Formula  Symmetry  System  Functional  Seebeck coefficient at 300 K (doping 1e+18 per cm³) [μV/K]  Seebeck coefficient at 300 K (doping 1e+19 per cm³) [μV/K]  Seebeck coefficient at 300 K (doping 1e+20 per cm³) [μV/K]
TmBi2O4I  P4/mmm  electrons  hybrid DFT (HSE06)  -315  -136  -36